Calculations on TiPd$_{2}$Zn [I4/mmm] with r2SCAN (remark: doubtful) yield a resistivity at 300 K of 35.4 μΩ cm.

Calculations on LiMg$_{3}$Pb$_{2}$ [Pn$\bar{3}$m] with PBEsol yield a resistivity at 300 K of 35.4 μΩ cm.